DFT results

Calculations on KMg3C4O12 [R32, no. 155] with DFT (r2SCAN) yield an average volume per atom of 10.7 Å³/atom.
With DFT (r2SCAN), we obtain for ordered Ba0.5Sr1.5Si [Pmc2_1, no. 26] a single-crystal elastic constant C44 of 17.0 GPa, a single-crystal elastic constant C55 of 24.1 GPa and a single-crystal elastic constant C66 of 16.5 GPa.
Calculations on P4_2/mnm TiO2(100) deposited on R-3c Al2O3(01-12) with r2SCAN+rVV10 yield an ideal work of separation (W_sep) of 1.47 J/m2, a shortest distance across the interface of 1.78 Å and an interfacial dipole energy of 0.439 eV.
With r2SCAN+rVV10 shifted to the HSE06 gap, we obtain for InAuSe2 [I-42m, no. 121] a static refractive index n(0) of 2.67, an optical dielectric constant of 7.14, an index of refraction n for 589 nm light of 2.91, a long-wavelength Δn of 0.049, an optical birefringence at 589 nm of 0.032 and a direct absorption edge (α = 1 μm⁻¹) of 2.77 eV.
Calculations on La2RuAu3Al4 [P-4m2] with DFT (r2SCAN) yield a density of states at the Fermi energy including spin-orbit interaction of 0.48 per eV per atom.
Calculations on CN [Pnnm] with DFT (r2SCAN) yield an electron effective mass along the b axis of 0.54 m₀, a conduction-band effective mass along c of 1.1 m₀ and a m_e*[100] of 3.2 m₀.
Calculations on NiMo2Ti3 [P4/mmm, no. 123] with DFT (r2SCAN) yield a minimum titanium–nickel bond distance d_min of 2.66 Å and a minimum titanium–molybdenum bond distance d_min of 2.68 Å.
With DD-RSH-CAM, we obtain for a silicon-on-gallium substitution in GaInS3 [Cmc2_1, no. 36] (remark: further charges may be stable) a transition level ε(+/0) measured from the VBM of 3.21 eV and a transition level ε(+/0) measured down from the CBM of 0.04 eV.
With revTPSS, we obtain for Ni4SiGe3 [Pm] (+3% biaxial strain in the (010) plane) a density of states within about 0.2 eV of the Fermi energy of 0.318 states/eV per atom.
With DFT (r2SCAN), we obtain for CsTaP2O8 [C2/m, no. 12] a hole eff. mass (b direction) of 2.6 m₀, a hole effective mass m_h* at 16° to the [10−1] axis of 14 m₀ and a hole effective mass m_h* at 17° to the [101] axis of 20 m₀.
Calculations on CuSbBO5 [C2/c, no. 15] with DFT (r2SCAN) yield an electron effective mass along the b axis of 12 m₀, a m_e*[100] of 13 m₀ and a m_e* (⊥ ab) of 22 m₀.
Calculations on Y8CoAl7W8O48 [P1] with r2SCAN+rVV10 yield a modulus of rigidity of 112 GPa and an E-modulus of 283 GPa.